Calculated properties

| formula | space group | functional | cell volume [Å³] | number of atoms in the cell |
|---|---|---|---|---|
| Na2O3Pt | C2/m | MACE-MPA-0+D3(BJ) (machine-learned potential) | 272.5 | 24 |